Calculated properties

| Crystal | Symmetry | Functional | Result |
|---|---|---|---|
| trigonal Rh₂Al₂Si | P3̄m1 | HSE06 | conventional cell volume 73.23 Å³; number of formula units Z 1 |
| M'-type lutetium orthotantalate | - | PBEsol | cell volume V 141.6 Å³; number of atoms in the cell 12; volume per atom 11.80 Å³ |